Calculated properties

According to DFT (r2SCAN), Pd₅AuZn₆ (space group Cmmm) has a minimum Pd–Zn interatomic distance of 2.63 Å and a minimum Au–Zn interatomic distance of 2.71 Å.
According to DFT (r2SCAN), Al₂TeS₄ (space group I4/m) has a minimum Al–S interatomic distance of 2.27 Å and a minimum Te–S interatomic distance of 2.70 Å.
According to DFT (r2SCAN), K₃PuF₆ (space group P2₁/c) has a minimum Pu–F interatomic distance of 2.27 Å and a minimum K–F interatomic distance of 2.57 Å.
According to r2SCAN+rVV10, Y₆Bi₃Sb₂Se (space group C2/m) has a minimum Y–Se interatomic distance of 3.01 Å, a minimum Y–Sb interatomic distance of 3.05 Å and a minimum Y–Bi interatomic distance of 3.10 Å.